| Crystal | Symmetry | Method | Result |
|---|---|---|---|
| Pb3Zn3WO6(PO4)2 | P321 | r2SCAN | conduction-band density-of-states effective mass 4.4 m₀; effective density of states in the conduction band at 300 K 2.4e+20 per cm³; energy of the next conduction band above the lowest one 0.20 eV; hole effective mass mp* 7.3 m₀; hole DOS effective mass 14 m₀; effective DOS Nv (T = 300 K) 1.3e+21 per cm³ |
| RbKCu4P2 (rubidium potassium copper phosphide) | I-4m2 | r2SCAN+rVV10 | conduction-band density-of-states effective mass 0.55 m₀; effective density of states in the conduction band at 300 K 1e+19 per cm³; energy of the next conduction band above the lowest one 0.09 eV; hole effective mass mp* 0.54 m₀; hole DOS effective mass 1.4 m₀; effective DOS Nv (T = 300 K) 3.9e+19 per cm³ |
| MnRb2SeS2 | C2/m | r2SCAN+rVV10 | conduction-band density-of-states effective mass 8.1 m₀; effective density of states in the conduction band at 300 K 5.8e+20 per cm³; energy offset of the next same-spin conduction band 0.00 eV; hole effective mass mp* 11 m₀; hole DOS effective mass 11 m₀; effective DOS Nv (T = 300 K) 9e+20 per cm³ |
| Hg2NaO2I | P6_222 | r2SCAN | conduction-band density-of-states effective mass 0.49 m₀; effective density of states in the conduction band at 300 K 8.5e+18 per cm³; energy of the next conduction band above the lowest one 0.65 eV; hole effective mass mp* 1.3 m₀; hole DOS effective mass 6.0 m₀; effective DOS Nv (T = 300 K) 3.7e+20 per cm³ |
| Mg2VNi3Sb3 (magnesium vanadium nickel antimonide) | Cc | r2SCAN | conduction-band density-of-states effective mass 3.5 m₀; effective density of states in the conduction band at 300 K 1.7e+20 per cm³; energy of the next conduction band above the lowest one 0.00 eV; hole effective mass mp* 0.78 m₀; hole DOS effective mass 1.0 m₀; effective DOS Nv (T = 300 K) 2.5e+19 per cm³ |
| Tl3Mn2Cl7 | I4/mmm | r2SCAN+U+rVV10 | conduction-band density-of-states effective mass 2.0 m₀; effective density of states in the conduction band at 300 K 7.1e+19 per cm³; energy offset of the next same-spin conduction band 0.00 eV; hole effective mass mp* 4.1 m₀; hole DOS effective mass 8.6 m₀; effective DOS Nv (T = 300 K) 6.3e+20 per cm³ |
| La4N2SeS2 | C2/m | r2SCAN+rVV10 | conduction-band density-of-states effective mass 1.8 m₀; effective density of states in the conduction band at 300 K 6.1e+19 per cm³; energy of the next conduction band above the lowest one 1.14 eV; hole effective mass mp* 0.88 m₀; hole DOS effective mass 1.3 m₀; effective DOS Nv (T = 300 K) 3.7e+19 per cm³ |
| Tl5AtCl4 | C2/m | r2SCAN+rVV10 | conduction-band density-of-states effective mass 0.66 m₀; effective density of states in the conduction band at 300 K 1.3e+19 per cm³; energy of the next conduction band above the lowest one 1.17 eV; hole effective mass mp* 0.59 m₀; hole DOS effective mass 0.71 m₀; effective DOS Nv (T = 300 K) 1.5e+19 per cm³ |
| Tl5I4Br | Immm | r2SCAN+rVV10 | conduction-band density-of-states effective mass 0.79 m₀; effective density of states in the conduction band at 300 K 1.8e+19 per cm³; energy of the next conduction band above the lowest one 0.23 eV; hole effective mass mp* 0.42 m₀; hole DOS effective mass 0.91 m₀; effective DOS Nv (T = 300 K) 2.2e+19 per cm³ |
| KAgMgBr4 (potassium silver magnesium bromide) | P2_1/m | r2SCAN+rVV10 | conduction-band density-of-states effective mass 0.36 m₀; effective density of states in the conduction band at 300 K 5.3e+18 per cm³; energy of the next conduction band above the lowest one 1.16 eV; hole effective mass mp* 5.3 m₀; hole DOS effective mass 8.7 m₀; effective DOS Nv (T = 300 K) 6.4e+20 per cm³ |
| C15H13FN2S | P-1 | r2SCAN+rVV10 | conduction-band density-of-states effective mass 8.5 m₀; effective density of states in the conduction band at 300 K 6.3e+20 per cm³; energy of the next conduction band above the lowest one 0.06 eV; hole effective mass mp* 3.3 m₀; hole DOS effective mass 3.3 m₀; effective DOS Nv (T = 300 K) 1.5e+20 per cm³ |
| In2SnI2Cl2 | Immm | r2SCAN+rVV10 | conduction-band density-of-states effective mass 1.2 m₀; effective density of states in the conduction band at 300 K 3.3e+19 per cm³; energy of the next conduction band above the lowest one 1.26 eV; hole effective mass mp* 0.62 m₀; hole DOS effective mass 1.2 m₀; effective DOS Nv (T = 300 K) 3.2e+19 per cm³ |
| LaAs2 | Cc | r2SCAN | conduction-band density-of-states effective mass 0.61 m₀; effective density of states in the conduction band at 300 K 1.2e+19 per cm³; energy of the next conduction band above the lowest one 0.03 eV; hole effective mass mp* 0.97 m₀; hole DOS effective mass 0.89 m₀; effective DOS Nv (T = 300 K) 2.1e+19 per cm³ |
| Tutton salt Rb2Zn(SO4)2·6H2O | - | r2SCAN | conduction-band density-of-states effective mass 0.52 m₀; effective density of states in the conduction band at 300 K 9.3e+18 per cm³; energy of the next conduction band above the lowest one 0.88 eV; hole effective mass mp* 19 m₀; hole DOS effective mass 15 m₀; effective DOS Nv (T = 300 K) 1.4e+21 per cm³ |
| γ-NH4Br | - | r2SCAN+rVV10 | conduction-band density-of-states effective mass 0.34 m₀; effective density of states in the conduction band at 300 K 5e+18 per cm³; energy of the next conduction band above the lowest one 1.19 eV; hole effective mass mp* 1.9 m₀; hole DOS effective mass 5.1 m₀; effective DOS Nv (T = 300 K) 2.9e+20 per cm³ |
| C16H12FIO2S | P-1 | r2SCAN+rVV10 | conduction-band density-of-states effective mass 7.8 m₀; effective density of states in the conduction band at 300 K 5.5e+20 per cm³; energy of the next conduction band above the lowest one 0.01 eV; hole effective mass mp* 3.1 m₀; hole DOS effective mass 4.5 m₀; effective DOS Nv (T = 300 K) 2.4e+20 per cm³ |